Simulation summary

At the HSE06 level, VRhZn [No. 129] (biaxially strained by -3% in the (001) plane) shows a volume of 13.2 Å^3/atom.
At the r2SCAN level, Cs₂Li₂ZnF₆ [No. 166] shows a calculated electronic band gap of 6.21 eV.
At the r2SCAN+rVV10 level, Imm2 Cu2GeTe3(010) on C2/m Zn2V2O7(110) (remark: this method failed a lab check: work of separation) shows a work of separation W_sep of 0.394 J/m².
According to r2SCAN+rVV10, La₄AuAsSe₂ [No. 10] has a ρ × λ (worst axis) of 45.2 ×10⁻¹⁶ Ω m².